DFT results

| Compound | Space group | Theory | Remark | Result |
|---|---|---|---|---|
| Cu<sub>2</sub>CdSnTeS<sub>3</sub> | Cm | r²SCAN | - | unit cell volume (Z = 2) 371.8 Å³ |
| Ag<sub>2</sub>Al<sub>5</sub> | R-3m | PBEsol | - | unit cell volume (hexagonal axes, 21 atoms) 341.3 Å³ |
| TiOBr | Pmmn | PBE | it relaxed far from the starting structure | unit cell volume 125.6 Å³; number of formula units Z 2 |
| Sn2Se3 | P-3m1 | r²SCAN+rVV10 | - | unit cell volume 130.8 Å³; number of atoms in the cell 5; volume per atom 26.17 Å³ |